Sr2CoAuN in P4/mmm | r2SCAN meta-GGA | energy above hull: 35 meV/atom | cohesive energy: 3.96 eV/atom | states at Fermi level: 0.43 per eV per atom | unenhanced Sommerfeld coefficient: 5.10 mJ/(mol K²) | density: 7.09 g/cm³ | formation energy with spin-orbit coupling: -0.645 eV/atom
MgTiO3 in C2/m | DFT (PBEsol) | lowest optical phonon at the zone centre (negative if imaginary): 109.4 cm⁻¹ | mean electronic relative permittivity: 3.960 | mean linear thermal expansion coefficient at 300 K: 6.747 10⁻⁶/K | mean Grüneisen parameter at 300 K: 0.903 | heat capacity at constant pressure at 300 K: 92.55 J/(mol K) | entropy at 298.15 K: 85.15 J/(mol K); vs measured: MgTiO3 (R-3): linear thermal expansion coefficient = 9.2 10⁻⁶/K (313 to 673 K, commercial dielectric ceramic grade), heat capacity = 91.19 J/(mol K) (298 K); MgTiO3 (geikelite, R-3): standard entropy = 74.6 J/(mol K) (298.15 K)
Y2Zn3Al in Cm | r2SCAN meta-GGA | energy above hull: 0.0 meV/atom | cohesive energy: 3.20 eV/atom | states at Fermi level: 0.46 per eV per atom | unenhanced Sommerfeld coefficient: 6.54 mJ/(mol K²) | density: 5.54 g/cm³
Nb2V5MnSiB4 in P4/mcc | r2SCAN, harmonic, at constant volume | harmonic heat capacity at 298 K by r2SCAN: 246 J/(mol K)
LaPt in Pnma | r2SCAN meta-GGA | energy above hull: 0.0 meV/atom | cohesive energy: 6.08 eV/atom | states at Fermi level: 0.55 per eV per atom | unenhanced Sommerfeld coefficient: 2.60 mJ/(mol K²) | density: 10.98 g/cm³ | formation energy with spin-orbit coupling: -1.233 eV/atom; vs measured: LaPt (Cmcm): Sommerfeld coefficient = 6 mJ/(mol K²), formation enthalpy = -199 kJ/mol, or -1.03 eV/atom (298 K, high temperature calorimetry)
CaIn3Sn2 in Cmmm | r2SCAN meta-GGA | energy above hull: 129 meV/atom | cohesive energy: 2.80 eV/atom | states at Fermi level: 0.54 per eV per atom | unenhanced Sommerfeld coefficient: 7.68 mJ/(mol K²) | density: 6.45 g/cm³ | formation energy with spin-orbit coupling: -0.168 eV/atom
Mn2IrGa in P4/mmm | r2SCAN meta-GGA | energy above hull: 0.0 meV/atom | cohesive energy: 4.53 eV/atom | states at Fermi level: 0.50 per eV per atom | unenhanced Sommerfeld coefficient: 4.72 mJ/(mol K²) | density: 11.03 g/cm³ | formation energy with spin-orbit coupling: -0.415 eV/atom
Co3AlGa2 in P-3m1 | DFT (PBEsol) | mean linear thermal expansion coefficient at 300 K: 10.68 10⁻⁶/K | mean Grüneisen parameter at 300 K: 1.916 | heat capacity at constant pressure at 300 K: 140.04 J/(mol K) | entropy at 298.15 K: 159.18 J/(mol K)
Ti6Co5Cu in Immm | r2SCAN meta-GGA | energy above hull: 27 meV/atom | cohesive energy: 4.97 eV/atom | states at Fermi level: 0.64 per eV per atom | unenhanced Sommerfeld coefficient: 18.0 mJ/(mol K²) | density: 6.60 g/cm³
KCa(NH2)3 in P21/c | r2SCAN meta-GGA | isochoric heat capacity (50 K): 34 J/(mol K) | isochoric heat capacity (100 K): 78 J/(mol K) | isochoric heat capacity (200 K): 136 J/(mol K) | isochoric heat capacity (298 K): 164 J/(mol K) | isochoric heat capacity (600 K): 199 J/(mol K) | isochoric heat capacity (1000 K): 221 J/(mol K)
VO3 in C2/m | r2SCAN+rVV10 | vibrational entropy (50 K): 9.2 J/(mol K) | vibrational entropy (100 K): 26.4 J/(mol K) | vibrational entropy (200 K): 58.8 J/(mol K) | vibrational entropy (298 K): 84.8 J/(mol K) | vibrational entropy (600 K): 142.0 J/(mol K) | vibrational entropy (1000 K): 189.2 J/(mol K)
CuAu-I ordered In0.5Ga0.5As | r2SCAN+rVV10 | isochoric heat capacity (50 K): 16.0 J/(mol K) | isochoric heat capacity (100 K): 31.8 J/(mol K) | isochoric heat capacity (200 K): 43.8 J/(mol K) | isochoric heat capacity (298 K): 47.0 J/(mol K) | isochoric heat capacity (600 K): 49.2 J/(mol K) | isochoric heat capacity (1000 K): 49.6 J/(mol K)
RbMnSb in P4/nmm | r2SCAN+rVV10 | isochoric heat capacity (50 K): 37.5 J/(mol K) | isochoric heat capacity (100 K): 60.0 J/(mol K) | isochoric heat capacity (200 K): 70.5 J/(mol K) | isochoric heat capacity (298 K): 72.9 J/(mol K) | isochoric heat capacity (600 K): 74.4 J/(mol K) | isochoric heat capacity (1000 K): 74.7 J/(mol K)
Sr3LaMg4 in P4/mmm | r2SCAN meta-GGA | energy above hull: 39 meV/atom | cohesive energy: 2.08 eV/atom | states at Fermi level: 0.85 per eV per atom | unenhanced Sommerfeld coefficient: 16.00 mJ/(mol K²) | density: 2.91 g/cm³
Co2Ir2Rh in P4/m, 1/1 superlattice | PBEsol+DMFT | electronic heat capacity coefficient γ: 41.615 mJ/(mol K²)
MgNi3F8 in R-3m | r2SCAN+U+rVV10 | vibrational entropy (50 K): 14 J/(mol K) | vibrational entropy (100 K): 55 J/(mol K) | vibrational entropy (200 K): 157 J/(mol K) | vibrational entropy (298 K): 246 J/(mol K) | vibrational entropy (600 K): 434 J/(mol K) | vibrational entropy (1000 K): 583 J/(mol K)
CaCoC in P4_2/mmc | r2SCAN, harmonic, at constant volume | harmonic heat capacity at 298 K by r2SCAN: 60.6 J/(mol K)
VTaS4 in P2/c | PBEsol+DMFT | electronic heat capacity coefficient γ: 11.412 mJ/(mol K²)
Sr2Ga3Al4Si in P-4m2 | r2SCAN meta-GGA | energy above hull: 57 meV/atom | cohesive energy: 3.47 eV/atom | states at Fermi level: 0.20 per eV per atom | unenhanced Sommerfeld coefficient: 4.8 mJ/(mol K²) | density: 4.09 g/cm³
Hf4N3 in R3m | r2SCAN, harmonic, at constant volume | harmonic heat capacity at 298 K by r2SCAN: 142.8 J/(mol K)
Fe2Pb in P-3m1 | PBEsol+DMFT | electronic heat capacity coefficient γ: 37.53 mJ/(mol K²)
UCoB4 in Pbam | r2SCAN meta-GGA | energy above hull: 0.0 meV/atom | cohesive energy: 6.34 eV/atom | states at Fermi level: 0.36 per eV per atom | unenhanced Sommerfeld coefficient: 5.10 mJ/(mol K²) | density: 9.76 g/cm³ | formation energy with spin-orbit coupling: -0.533 eV/atom
Cr6CoRh in P-4m2, 2/2 superlattice | PBEsol+DMFT | electronic heat capacity coefficient γ: 51.272 mJ/(mol K²)
BiGaRuO6 in P42nm | r2SCAN meta-GGA | vibrational entropy (50 K): 9.0 J/(mol K) | vibrational entropy (100 K): 37.8 J/(mol K) | vibrational entropy (200 K): 107.1 J/(mol K) | vibrational entropy (298 K): 168.3 J/(mol K) | vibrational entropy (600 K): 302.4 J/(mol K) | vibrational entropy (1000 K): 412.2 J/(mol K)